DFT results

crystal  space group  functional  result
N2ScTi  R-3m  r2SCAN  unit cell volume (hexagonal axes, Z = 3) 123.5 Å³
Cl2Cu3O4Sr2  I4/mmm  r2SCAN+U  unit cell volume 378.0 Å³; number of formula units Z 2
Ge2Sb2Te5  Cm  PET-OMat-S (machine-learned potential)  unit cell volume (18 atoms) 580.5 Å³
IrYZn  Cmcm  BEEF-vdW  unit cell volume 232.9 Å³; number of formula units Z 4
lithium thioindate  R3m  MACE-MPA-0 (machine-learned potential)  unit cell volume (hexagonal axes, 12 atoms) 252.1 Å³
BGa2InSb4  Pm  r2SCAN  unit cell volume 220.0 Å³; number of formula units Z 1
Cd3Te5Zn2  I-4m2  r2SCAN  unit cell volume 649.2 Å³; number of formula units Z 2
CaWO4  I41/a  PBEsol  unit cell volume 307.0 Å³; number of formula units Z 4
O4PtRu  Cmmm  r2SCAN  unit cell volume (12 atoms) 128.6 Å³
low-temperature Cl8Na2Ti3  -  r2SCAN  unit cell volume (hexagonal axes) 852.5 Å³; number of formula units Z 3; volume per atom 21.86 Å³
CSc2Sn MAX phase  -  r2SCAN  unit cell volume 145.9 Å³; number of formula units Z 2
WMo5  C2/m  EAM (force field)  unit cell volume (Z = 2) 188.5 Å³
LiPbF3  Imma  PBE  unit cell volume (20 atoms) 256.0 Å³
GeHfO8Si2  P3m1  PET-OMat-S (machine-learned potential)  unit cell volume (Z = 1) 254.0 Å³
HgZn2BeO4  Pmn21  HSE06  unit cell volume (16 atoms) 182.4 Å³
HfSc9Zr2  Immm  PBEsol  unit cell volume 545.9 Å³; number of formula units Z 2; volume per atom 22.75 Å³